Computed values

Au(111) bonded to Mg-terminated KMgF$_3$(001) / r²SCAN+rVV10 (remark: this method failed a lab check: a work of adhesion's change between two substrates) / ideal work of separation: 0.490 J/m² / work of adhesion (lesser of the work of separation and twice the metal surface energy): 0.494 J/m² / Young's contact angle: 127 °
La3YO [Pm-3m], at 1 GPa / MACE-MPA-0 (machine-learned potential) / lowest Γ-point phonon frequency excluding acoustic modes (imaginary reported as negative): 59.17 cm⁻¹
Ca$_3$RuO$_6$ [P2$_1$/c], T = 300 K / r2SCAN / frequency below which phonons contribute 50% of κ$_L$: 64 cm⁻¹ / frequency below which phonons contribute 90% of κ$_L$: 205 cm⁻¹
PN$_2$F$_5$ [P1] / r²SCAN+D4 (remark: doubtful) / m$_e$*: 2.89 m₀
Sr$_2$SnTe$_3$ [Immm] / HSE06 + SOC / undoped conductivity σ along lattice vector a divided by scattering time τ at 900 K: 0.00020 ×10¹⁸ per Ω m s / b-axis electrical conductivity per relaxation time σ/τ of the undoped material at 900 K: 0.0071 ×10¹⁸ per Ω m s / σ$_{cc}$/τ at zero doping and T = 900 K: 7.7e-05 ×10¹⁸ per Ω m s
Ag$_2$Cd$_3$P$_{10}$ [R3m], substitutional Si impurity at the P site (SiP), site at 0 0 0.53, multiplicity 3, Wyckoff letter a / HSE06 (remark: further charges may be stable) / (0/1-) acceptor level above the valence band: 0.52 eV / (0/1-) acceptor level below the conduction band: 1.00 eV
MgIn$_6$Sn$_5$ [Cmmm] / r2SCAN / σ$_{abs}$/V for a small spherical nanoparticle in water at λ = 400–700 nm: 4.1 μm²/μm³ / σ$_{abs}$/V for a small spherical nanoparticle in water at λ = 700–1350 nm: 1.1 μm²/μm³
ThCr2Si2-type BaRu$_2$As$_2$ / r2SCAN / unscreened Drude plasma frequency ħω_p: 2.98 eV / smallest principal Drude plasma energy ħω_p: 2.31 eV / lowest plasmon frequency: 12.70 eV / solar absorptance of an opaque sample: 54 % / visible light transmittance of a 10 nm film: 33 % / bandwidth of hyperbolic dispersion: 0.00 eV
CaAg$_2$In$_2$ [Fmmm], substitutional Na impurity at the Ca site (NaCa), substitution level 1/6 / PBEsol / mean density of states in a window of roughly ±0.4 eV centred on E$_F$: 0.439 states/eV per atom
Nb$_8$N [P4$_2$/mnm], substitutional Ta impurity at the Nb site (TaNb) (14-fold site), substitution level 1/32 / PBEsol / mean density of states in a window of roughly ±0.4 eV centred on E$_F$: 0.880 states/eV per atom
Mg$_3$PON$_3$ [Pmn2$_1$] / r²SCAN+rVV10 / volumetric mass density: 3.04 g/cm³ / energy relative to the most stable decomposition products: 81 meV atom⁻¹ / atomization energy per atom: 4.84 eV atom⁻¹
dicalcium hexaborate [P2$_1$/c], substitutional Li impurity at the Ca site (LiCa), site 4e, (x, y, z) = (0.42, 0.16, 0.64), μ limit with the lowest defect E$_{form}$ / r²SCAN with HSE06 band edges (remark: further charges may be stable) / energy of defect formation with the Fermi level at the gap centre: -0.53 eV